Calculated properties

Calculations on LiGeB (F4̄3m) with DFT-r2SCAN yield a magnetic moment of 0.00 μB/formula unit.
Calculations on CaCrC2 (P63/mmc) with DFT-PBE yield a magnetic moment of 0.00 μB/formula unit.
Calculations on the mercury antimonide HgSb (Pbca) with r2SCAN+rVV10 yield a magnetic moment of 0.00 μB/formula unit.
Calculations on cubic perovskite CsHgF₃ with r2SCAN+rVV10 yield a magnetic moment of 0.00 μB/formula unit.
With r2SCAN+rVV10, we obtain for Bi4InTe7 (P-3m1) a magnetic moment of 0.00 μB/formula unit.
Calculations on intermetallic ScPtSn (P6̄2c) with DFT-PBE yield a magnetic moment of 0.00 μB/formula unit.
Calculations on intermetallic Fe₇Pt (Cmmm) with WC (remark: another spin order may be lower) yield a magnetic moment of 17.08 μB/formula unit.
Calculations on the tantalum beryllium germanide Ta₆BeGe₂ (P6̄2m) with DFT-PBEsol yield a magnetic moment of 0.00 μB/formula unit.
With optB86b-vdW, we obtain for the mercury tin fluoride HgSnF₈ (P1̄) a magnetic moment of 0.00 μB/formula unit.
With r2SCAN+rVV10, we obtain for the manganese iron aluminum silicide Mn₄Fe₂AlSi (P4̄m2) a magnetic moment of 1.23 μB/formula unit.
Calculations on intermetallic Ru₁₃Sn₃ (Pm3̄m) with DFT-PBEsol (remark: another spin order may be lower) yield a magnetic moment of 6.47 μB/formula unit.
Calculations on the mercury cadmium zinc sulfide Hg₂CdZnS₄ (P4̄m2) with r2SCAN+rVV10 yield a magnetic moment of 0.00 μB/formula unit.
Calculations on Au₂SO₃ (R3̄) with DFT-r2SCAN yield a magnetic moment of 0.00 μB/formula unit.
Calculations on the magnesium vanadium oxide MgV₂O₅ (Cmcm) with DFT-r2SCAN (remark: other calculations of this phase find no net moment) yield a magnetic moment of 2.0 μB/formula unit.
Calculations on VWF6 (R-3) with r2SCAN+U yield a magnetic moment of 5.00 μB/formula unit.
With r2SCAN+rVV10, we obtain for intermetallic BaAg₃Al₂ (Cmcm) a magnetic moment of 0.00 μB/formula unit.